At the r2SCAN level, Y2Cu2O2SeS [P4mm] shows an Y RMS displacement per axis at 0 K of 0.037 angstrom, a Cu RMS displacement per axis at 0 K of 0.058 angstrom, an O RMS displacement per axis at 0 K of 0.053 angstrom, a Se RMS displacement per axis at 0 K of 0.043 angstrom and a S RMS displacement per axis at 0 K of 0.052 angstrom.

At the r2SCAN level, Ba₃O₉Ru₂Zn [P3̄m1, No. 164] shows a Ba RMS displacement per axis at 0 K of 0.034 angstrom, a Zn RMS displacement per axis at 0 K of 0.042 angstrom, a Ru RMS displacement per axis at 0 K of 0.029 angstrom and an O RMS displacement per axis at 0 K of 0.058 angstrom.

At the r2SCAN+U level, cryolite-type sodium hexafluoronickelate(III) shows a Na RMS displacement per axis at 0 K of 0.068 angstrom, a Ni RMS displacement per axis at 0 K of 0.041 angstrom and a F RMS displacement per axis at 0 K of 0.067 angstrom.

At the r2SCAN+rVV10 level, Cs2CeBr4Cl2 [C2/m] shows a Cs RMS displacement per axis at 0 K of 0.054 angstrom, a Ce RMS displacement per axis at 0 K of 0.040 angstrom, a Br RMS displacement per axis at 0 K of 0.057 angstrom and a Cl RMS displacement per axis at 0 K of 0.073 angstrom.

At the r2SCAN level, KScHBP2O9 [P-1] shows a K RMS displacement per axis at 0 K of 0.063 angstrom, a Sc RMS displacement per axis at 0 K of 0.042 angstrom, a H RMS displacement per axis at 0 K of 0.155 angstrom, a B RMS displacement per axis at 0 K of 0.053 angstrom, a P RMS displacement per axis at 0 K of 0.040 angstrom and an O RMS displacement per axis at 0 K of 0.059 angstrom.

At the r2SCAN level, As₂CaGa₂ [P6₃/mmc, No. 194] shows a Ca RMS displacement per axis at 0 K of 0.053 angstrom, a Ga RMS displacement per axis at 0 K of 0.044 angstrom and an As RMS displacement per axis at 0 K of 0.041 angstrom.

At the r2SCAN level, As₂O₈Pd₃ [P1̄, No. 2] shows a Pd RMS displacement per axis at 0 K of 0.036 angstrom, an As RMS displacement per axis at 0 K of 0.036 angstrom and an O RMS displacement per axis at 0 K of 0.060 angstrom.

According to r2SCAN+U, Bi₂NiO₆Zr [P2₁/c, No. 14] has a Bi RMS displacement per axis at 0 K of 0.034 angstrom, a Ni RMS displacement per axis at 0 K of 0.040 angstrom, a Zr RMS displacement per axis at 0 K of 0.034 angstrom and an O RMS displacement per axis at 0 K of 0.060 angstrom.